Simulation summary

Within r2SCAN with HSE06 band edges, Al_Zn in AlNOZn (Pmc2₁) (host decomposition products as atomic reservoirs) is found to have a formation energy with Fermi level in mid gap of 0.14 eV.

F_Se in rock salt lead selenide (Fm3̄m) (growth conditions most conducive to defect formation) was studied in r2SCAN+rVV10 with HSE06 band edges (remark: further charges may be stable), where its formation energy with Fermi level in mid gap equals 0.65 eV.

C_O in neodymium oxychloride (P4/nmm) (growth conditions most conducive to defect formation) was studied in r2SCAN with HSE06 band edges (remark: further charges may be stable), where its formation energy with Fermi level in mid gap equals 3.30 eV.

F_S in PSY (Pnma) (Wyckoff position 4c at (0.01, 0.25, 0.32), growth conditions giving the defect its lowest formation energy) was studied in r2SCAN with HSE06 band edges, where its formation energy with Fermi level in mid gap equals 0.73 eV.

Cu_Ga in wurtzite gallium nitride (P6₃mc) (growth conditions most conducive to defect formation) was studied in r2SCAN with HSE06 band edges, where its formation energy with Fermi level in mid gap equals 3.98 eV.

Within r2SCAN with HSE06 band edges, Cuᵢ in w-boron nitride (growth conditions most conducive to defect formation) is found to have a formation energy with Fermi level in mid gap of 13.74 eV.

Va_Rb in rubidium silver niobium sulfide Rb₂AgNbS₄ (Fddd) (growth conditions most conducive to defect formation) was studied in r2SCAN+rVV10 with HSE06 band edges (remark: further charges may be stable), where its formation energy with Fermi level in mid gap equals 0.43 eV.

Within r2SCAN with HSE06 band edges, Cu_In in copper indium tungsten oxide CuInW₂O₈ (C2/c) (growth conditions most conducive to defect formation) (remark: further charges may be stable) is found to have a formation energy with Fermi level in mid gap of -0.31 eV.

Within r2SCAN with HSE06 band edges, Hᵢ in strontium scandium sulfide SrSc₂S₄ (Pnma) (growth conditions most conducive to defect formation) is found to have a formation energy with Fermi level in mid gap of 1.40 eV.

Within r2SCAN+rVV10 with HSE06 band edges, Li_Cd in ordered Mg₀.₅Cd₀.₅Te₀.₅Se₀.₅ (R3m) (growth conditions most conducive to defect formation) is found to have a formation energy with Fermi level in mid gap of -0.01 eV.

Within r2SCAN with HSE06 band edges, Ni on Ge's site in K2NiF4-type Ca2GeO4 (I4/mmm) (in the growth that favours it most) (remark: further charges may be stable) is found to have a formation energy with Fermi level in mid gap of -0.46 eV.

Within r2SCAN with HSE06 band edges, Zr_Sc in scandium aluminum carbide ScAl₃C₃ (P6₃/mmc) (growth conditions most conducive to defect formation) is found to have a formation energy with Fermi level in mid gap of -0.21 eV.

Within r2SCAN+rVV10 with HSE06 band edges, S_Se in SbSe₂ (C2/m) (Wyckoff position 4i (0.35, 0, 0.4), at the chemical potential limit that most favours the defect) is found to have a formation energy with Fermi level in mid gap of 0.01 eV.

Naᵢ in O3-NaO₂Rh (R3̄m) (growth conditions most conducive to defect formation) was studied in r2SCAN with HSE06 band edges (remark: further charges may be stable), where its formation energy with Fermi level in mid gap equals 3.52 eV.

Va_O in Au₂O₇Se₂ (Pba2) (Wyckoff position 2a at (0, 0, 0.69), chemical potentials set by the host's decomposition phases) was studied in r2SCAN+rVV10 with HSE06 band edges, where its formation energy with Fermi level in mid gap equals 0.78 eV.

Within r2SCAN with HSE06 band edges, Li_Sr in strontium zinc palladium oxide Sr₂ZnPdO₅ (Cmc2₁) (Wyckoff position 4a at (0, 0.1, 0), chemical potentials set by the host's decomposition phases) is found to have a formation energy with Fermi level in mid gap of 1.18 eV.

Within r2SCAN with HSE06 band edges, Ag on Hg's site in Ag2HgSiS4 (Pmn21) (in the growth that favours it most) is found to have a formation energy with Fermi level in mid gap of -0.13 eV.

Within r2SCAN with HSE06 band edges, Si_Ga in magnesium scandium gallium oxide MgScGaO₄ (Imma) (growth conditions most conducive to defect formation) is found to have a formation energy with Fermi level in mid gap of -0.21 eV.

Fe on Ge's site in CaGeSiO5 (C2/c) (in the growth that favours it most) was studied in r2SCAN with HSE06 band edges (remark: further charges may be stable), where its formation energy with Fermi level in mid gap equals 0.45 eV.

Te vacancy in MgCdTe2 (Cm) (site 2a at 0.31 0 0.44, in the growth that favours it most) was studied in r2SCAN+rVV10 with HSE06 band edges, where its formation energy with Fermi level in mid gap equals 2.18 eV.

Within r2SCAN with HSE06 band edges, Hᵢ in Cu₂HgSSe₃Sn (Cm) (growth conditions most conducive to defect formation) is found to have a formation energy with Fermi level in mid gap of 1.07 eV.

Within r2SCAN+rVV10 with HSE06 band edges, In vacancy in InSbS3 (Pnma) (in the growth that favours it most) (remark: further charges may be stable) is found to have a formation energy with Fermi level in mid gap of 1.50 eV.

Within r2SCAN with HSE06 band edges, Zn vacancy in ZnGa4As4S (R3m) (in the growth that favours it most) is found to have a formation energy with Fermi level in mid gap of 0.39 eV.

Within r2SCAN with HSE06 band edges, F_O in Li₃O₆SbZn₂ (C2/m) (Wyckoff position 4i (0.26, 0, 0.73), at the chemical potential limit that most favours the defect) is found to have a formation energy with Fermi level in mid gap of 0.53 eV.